| formula | symmetry | method | result |
|---|---|---|---|
| SrCa2Zn | P4mm, no. 99 | HSE06 | unit cell volume 148.4 Å³; number of formula units Z 1 |
| GaAlSb2 | Pmc21 | PBE | unit cell volume 240.8 Å³; number of formula units Z 2 |
| Al2GaN3 | P3m1, no. 156 | r2SCAN | unit cell volume 128.8 Å³; number of formula units Z 2 |
| AsCl2Br | P1, no. 1 | r2SCAN+D3(BJ) | unit cell volume 126.7 Å³; number of atoms in the cell 4 |